orthorhombic Sr3SnO5 [Imma], O(i)
functional: DFT-r2SCAN
binding energy (BE) of one additional O atom: 0.35 eV
V(host + one O atom) − V(host): 9.9 Å3
M_tot(host cell + one O atom) − M_tot(host cell): 0.00 Bohr magnetons